Calculations on ErHCl in R-3m with r2SCAN+rVV10 yield a G-modulus of 20.5 GPa, a Young's modulus E of 52.3 GPa, a Poisson's ratio of 0.28, a calculated density of 6.43 g/cm^3 and an inverse volume compressibility of 33.2 GPa. With r2SCAN+U+rVV10, we obtain for KAg2CrCl6 in R3 an energy above the convex hull of 51 meV/atom and a calculated density of 3.57 g/cm^3. With DFT-PBEsol, we obtain for CaPbTeO6 in P312 (remark: doubtful) a hole effective mass (harmonic mean over directions) of 3.920 mₑ. With DFT (r2SCAN), we obtain for Ce2SiS5 in P21/c a theoretical derivative of the smallest direct gap with respect to ln V of -0.97 eV and an inverse volume compressibility of 60.6 GPa.